## Ge18In10S64Te8 glass
r2SCAN with HSE06's shift results
remark: a learned potential made the glass
n at 1550 nm: 2.292

## Al(111)–fluorite-type CaF2(110) interface
r2SCAN+rVV10 results
remark: this method failed a lab check: a work of adhesion's change between two substrates
interfacial work of separation: 0.430 J m-2
work of adhesion (lesser of the work of separation and twice the metal surface energy): 0.431 J m-2
contact angle: 126 °

## lithium sulfide [Pnma], V_{Li}⁰ (3-fold site), supercell size: 48 atoms, chemical potential limit: Li-rich
r²SCAN results
formation enthalpy: 3.33 eV

## BaIr4Si4 [I4/m]
r²SCAN results
heat of formation: -0.83 eV/atom